Simulation summary

| crystal | space group | functional | mean Bader charge (Rb) [e] | mean Bader charge (Tl) [e] | mean Bader charge (Te) [e] |
|---|---|---|---|---|---|
| rubidium thallium telluride Rb₃TlTe₂ | Ibam, #72 | r2SCAN+rVV10 | 0.76 | 0.28 | -1.28 |